Simulation summary

According to r²SCAN+rVV10, triclinic RbBi2Br7 (No. 2) has an isochoric molar heat capacity at 50 K of 160 J/(mol K), an isochoric molar heat capacity at 100 K of 216 J/(mol K), an isochoric molar heat capacity at 200 K of 240 J/(mol K), an isochoric molar heat capacity at 298 K of 245 J/(mol K), an isochoric molar heat capacity at 600 K of 248 J/(mol K) and an isochoric molar heat capacity at 1000 K of 249 J/(mol K).
According to r2SCAN meta-GGA, orthorhombic Zr2RuPt5 (No. 55) has a hull distance of 6 meV/atom, a cohesive energy E_c of 6.75 eV per atom, a D(E_F) of 0.58 per eV per atom, a band-structure Sommerfeld coefficient γ_band of 10.96 mJ/(mol K²), a crystal density of 16.31 g/cm^3 and a formation energy E_f calculated with spin–orbit coupling (SOC) of -0.965 eV per atom.
According to PBEsol+DMFT, B82 Ni2In has a coefficient of the T-linear term in the electronic heat capacity of 5.691 mJ/(mol K²).
According to r²SCAN, harmonic, at constant volume, hexagonal Sc3AlN2 (No. 194) (element: Al) has a lattice specific heat at 298 K in the harmonic approximation (r2SCAN) of 120.6 J/(mol K).
At the a learned potential, quasi-harmonic to first order, at constant pressure, without any electrons' part, on a structure that the potential relaxed and DFT didn't level, orthorhombic Ca2Cu3O5 (No. 65) shows a C_p at room temperature (MLIP) of 207 J/(mol K).
At the PBEsol+DMFT level, AlNi2In (P63/mmc) shows a coefficient of the T-linear term in the electronic heat capacity of 4.788 mJ/(mol K²).
According to r2SCAN meta-GGA, tetragonal Ca2LaMg (No. 99) has a hull distance of 42 meV/atom, a cohesive energy E_c of 2.47 eV per atom, a D(E_F) of 0.81 per eV per atom, a band-structure Sommerfeld coefficient γ_band of 7.64 mJ/(mol K²) and a crystal density of 2.72 g/cm^3.
According to r2SCAN meta-GGA, hexagonal Pd2ZrAl (No. 194) has a hull distance of 0.0 meV/atom, a cohesive energy E_c of 5.23 eV per atom, a D(E_F) of 0.68 per eV per atom, a band-structure Sommerfeld coefficient γ_band of 6.40 mJ/(mol K²) and a crystal density of 8.05 g/cm^3.
According to PBEsol+DMFT, cubic trichromium silicide (Cr3Si) (No. 225) has a coefficient of the T-linear term in the electronic heat capacity of 16.528 mJ/(mol K²).
At the r²SCAN+U level, monoclinic CaCoP4O12 (No. 15) shows a S_vib(50 K) of 22 J/(mol K), a S_vib(100 K) of 76 J/(mol K), a S_vib(200 K) of 191 J/(mol K), a S_vib(298 K) of 293 J/(mol K), a S_vib(600 K) of 527 J/(mol K) and a S_vib(1000 K) of 734 J/(mol K).
According to r²SCAN+rVV10, TlGdS2 (R-3m) has an isochoric molar heat capacity at 50 K of 40.8 J/(mol K), an isochoric molar heat capacity at 100 K of 69.2 J/(mol K), an isochoric molar heat capacity at 200 K of 89.6 J/(mol K), an isochoric molar heat capacity at 298 K of 94.8 J/(mol K), an isochoric molar heat capacity at 600 K of 98.4 J/(mol K) and an isochoric molar heat capacity at 1000 K of 99.2 J/(mol K).
According to r2SCAN meta-GGA, Fe0.59Co0.23B0.12Al0.06 metallic glass (remark: a learned potential made the glass) has a phonon entropy S_ph (T = 300 K) of 3.20 k_B per atom and a ZPE of 44.5 meV/atom.
According to r2SCAN meta-GGA, tetragonal MgRu4Si3 (No. 123) has a hull distance of 0.0 meV/atom, a cohesive energy E_c of 5.69 eV per atom, a D(E_F) of 0.41 per eV per atom, a band-structure Sommerfeld coefficient γ_band of 7.84 mJ/(mol K²) and a crystal density of 8.38 g/cm^3.
At the r2SCAN meta-GGA level, La4YAg5 (P4/mmm) shows a hull distance of 12 meV/atom, a cohesive energy E_c of 3.69 eV per atom, a D(E_F) of 0.74 per eV per atom, a band-structure Sommerfeld coefficient γ_band of 17.4 mJ/(mol K²) and a crystal density of 7.29 g/cm^3.
According to r2SCAN meta-GGA, orthorhombic Ag5Au6Ge (No. 71) has a hull distance of 56 meV/atom, a cohesive energy E_c of 3.24 eV per atom, a D(E_F) of 0.30 per eV per atom, a band-structure Sommerfeld coefficient γ_band of 8.5 mJ/(mol K²), a crystal density of 14.24 g/cm^3 and a formation energy E_f calculated with spin–orbit coupling (SOC) of -0.009 eV per atom.
At the DFT (PBEsol) level, cubic Hf3ZrN (No. 221) shows a minimum optical phonon frequency ω_min at the Γ point (imaginary modes negative) of 119.5 cm-1, an average linear thermal expansion coefficient at room temperature of 6.065 ×10⁻⁶ K⁻¹, a Gruneisen gamma at room temperature of 1.326, a constant-pressure heat capacity at room temperature of 115.40 J/(mol K) and an entropy at 298.15 K of 168.50 J/(mol K).